First-principles data

Q: What does r2SCAN meta-GGA give for La5IrGa2 (space group Pbam)?
A: The distance to the convex hull is 0.0 meV/atom, the cohesive energy is 4.68 eV atom⁻¹, the electronic density of states at the Fermi level N(E$_F$) is 0.87 per eV per atom, the bare electronic specific heat coefficient γ is 16.32 mJ/(mol K²), the crystal density is 7.16 g/cm3 and the formation enthalpy with spin-orbit coupling is -0.619 eV atom⁻¹.

Q: What does r2SCAN+rVV10 give for Ba$_2$NiZrS$_5$ (space group Cmc2$_1$, orthorhombic)?
A: The C$_v$(50 K) is 65.7 J/(mol K), the C$_v$(100 K) is 134.1 J/(mol K), the C$_v$(200 K) is 191.7 J/(mol K), the C$_v$(298 K) is 207.9 J/(mol K), the C$_v$(600 K) is 220.5 J/(mol K) and the C$_v$(1000 K) is 223.2 J/(mol K).

Task: estimate the r2SCAN meta-GGA result for La2MnIr3P4 (space group P-4m2).
Answer: distance to the convex hull 4 meV/atom, cohesive energy 5.73 eV atom⁻¹, electronic density of states at the Fermi level N(E$_F$) 0.28 per eV per atom, bare electronic specific heat coefficient γ 6.6 mJ/(mol K²), crystal density 9.93 g/cm3 and formation enthalpy with spin-orbit coupling -1.118 eV atom⁻¹

Q: What does r2SCAN meta-GGA give for Pd$_5$Pt$_6$Ga (space group Immm, orthorhombic)?
A: The distance to the convex hull is 11 meV/atom, the cohesive energy is 4.96 eV atom⁻¹, the electronic density of states at the Fermi level N(E$_F$) is 1.23 per eV per atom, the bare electronic specific heat coefficient γ is 34.8 mJ/(mol K²), the crystal density is 16.38 g/cm3 and the formation enthalpy with spin-orbit coupling is -0.175 eV atom⁻¹.

Task: estimate the r2SCAN meta-GGA result for Y$_8$CuAl$_2$ (space group C2/m, monoclinic).
Answer: distance to the convex hull 54 meV/atom, cohesive energy 4.18 eV atom⁻¹, electronic density of states at the Fermi level N(E$_F$) 0.86 per eV per atom, bare electronic specific heat coefficient γ 22.2 mJ/(mol K²) and crystal density 4.54 g/cm3

Task: estimate the r2SCAN meta-GGA result for Na$_3$PaNp$_2$S$_6$ (space group C2/m, monoclinic).
Answer: distance to the convex hull 22 meV/atom, cohesive energy 4.85 eV atom⁻¹, electronic density of states at the Fermi level N(E$_F$) 0.41 per eV per atom, bare electronic specific heat coefficient γ 11.6 mJ/(mol K²), crystal density 5.64 g/cm3 and formation enthalpy with spin-orbit coupling -1.813 eV atom⁻¹

Q: What does r2SCAN meta-GGA give for LaPt$_5$Si$_2$ (space group Immm, orthorhombic)?
A: The distance to the convex hull is 67 meV/atom, the cohesive energy is 6.19 eV atom⁻¹, the electronic density of states at the Fermi level N(E$_F$) is 0.38 per eV per atom, the bare electronic specific heat coefficient γ is 7.28 mJ/(mol K²), the crystal density is 14.25 g/cm3 and the formation enthalpy with spin-orbit coupling is -0.953 eV atom⁻¹.

Task: estimate the r2SCAN meta-GGA result for Na2Hf2ZrS6 (space group C2/m).
Answer: distance to the convex hull 8 meV/atom, cohesive energy 5.25 eV atom⁻¹, electronic density of states at the Fermi level N(E$_F$) 0.34 per eV per atom, bare electronic specific heat coefficient γ 8.8 mJ/(mol K²), crystal density 4.87 g/cm3 and formation enthalpy with spin-orbit coupling -1.764 eV atom⁻¹

Task: estimate the r2SCAN meta-GGA result for Y$_8$C$_3$O$_2$ (space group C2/m, monoclinic).
Answer: distance to the convex hull 34 meV/atom, cohesive energy 6.00 eV atom⁻¹, electronic density of states at the Fermi level N(E$_F$) 0.48 per eV per atom, bare electronic specific heat coefficient γ 14.8 mJ/(mol K²) and crystal density 5.03 g/cm3

Task: estimate the r2SCAN meta-GGA result for TaNbMo2 (space group F-43m).
Answer: distance to the convex hull 79 meV/atom, cohesive energy 6.50 eV atom⁻¹, electronic density of states at the Fermi level N(E$_F$) 0.64 per eV per atom, bare electronic specific heat coefficient γ 6.04 mJ/(mol K²), crystal density 11.62 g/cm3 and formation enthalpy with spin-orbit coupling -0.089 eV atom⁻¹

Task: estimate the PBEsol+DMFT result for TiAg (space group P-3m1) (2 + 2 superlattice).
Answer: linear specific heat coefficient γ 4.824 mJ/(mol K²)

Task: estimate the r2SCAN meta-GGA result for La$_2$Ga$_2$Si (space group C2/m, monoclinic).
Answer: distance to the convex hull 60 meV/atom, cohesive energy 4.40 eV atom⁻¹, electronic density of states at the Fermi level N(E$_F$) 0.60 per eV per atom, bare electronic specific heat coefficient γ 7.05 mJ/(mol K²) and crystal density 5.94 g/cm3

Task: estimate the r2SCAN meta-GGA result for Ti2TaSi6 (space group C222).
Answer: distance to the convex hull 10 meV/atom, cohesive energy 5.55 eV atom⁻¹, electronic density of states at the Fermi level N(E$_F$) 0.27 per eV per atom, bare electronic specific heat coefficient γ 5.67 mJ/(mol K²), crystal density 5.82 g/cm3 and formation enthalpy with spin-orbit coupling -0.510 eV atom⁻¹

Q: What does r2SCAN meta-GGA give for SrPdAs (space group P6$_3$/mmc, hexagonal)?
A: The distance to the convex hull is 0.0 meV/atom, the cohesive energy is 4.00 eV atom⁻¹, the electronic density of states at the Fermi level N(E$_F$) is 0.60 per eV per atom, the bare electronic specific heat coefficient γ is 4.23 mJ/(mol K²) and the crystal density is 6.28 g/cm3.

Q: What does PBEsol+DMFT give for Co$_2$RuAl$_2$ (space group C2/m, monoclinic)?
A: The linear specific heat coefficient γ is 49.935 mJ/(mol K²).

Task: estimate the r2SCAN meta-GGA result for Sc2RhIrGa4 (space group Amm2).
Answer: distance to the convex hull 34 meV/atom, cohesive energy 4.80 eV atom⁻¹, electronic density of states at the Fermi level N(E$_F$) 0.56 per eV per atom, bare electronic specific heat coefficient γ 10.48 mJ/(mol K²), crystal density 8.30 g/cm3 and formation enthalpy with spin-orbit coupling -0.801 eV atom⁻¹